Calculated properties

crystal & space group & functional & cell volume V [Å³] & number of atoms in the cell & volume per atom [Å³] \\
\hline
CaH2 & Fm-3m & PBEsol & 154.6 & 12 & 12.89 \\